Simulation summary

With DFT-r2SCAN, we obtain for Y$_{3}$Cu$_{2}$Zn [No. 164] an incompressibility of 71 GPa.